Calculated properties

NiGa2Cl8 in C2/c by HSE → optical dielectric constant 2.97, index of refraction (n) 1.72, birefringence δ 0.108, optical reflectivity at photon energies below E_g 0.070, electronic polarisability 25.5 Å³ per formula unit
MgPdTeO6 in P-31c by HSE → optical dielectric constant 4.65, index of refraction (n) 2.16, birefringence δ 0.470, optical reflectivity at photon energies below E_g 0.134, electronic polarisability 13.2 Å³ per formula unit
BeGaHfN3 in Cc by r²SCAN → optical dielectric constant 5.87, lowest Γ-point optical vibrational wavenumber 120 1/cm, max. Gamma-point phonon frequency (incl. LO/TO splitting) 833 1/cm, mean infrared-active phonon frequency 444 1/cm
IrPS in P213 by HSE → optical dielectric constant 11.9, index of refraction (n) 3.45, birefringence δ 0.000, optical reflectivity at photon energies below E_g 0.303, electronic polarisability 8.52 Å³ per formula unit